tetragonal Sc2SiSe (space group I41/amd) / r2SCAN+rVV10 / first-step O2 uptake by mass 2.0 %
CuInTeS (space group I212121) / r2SCAN+rVV10 / first-step O2 uptake by mass 3.5 %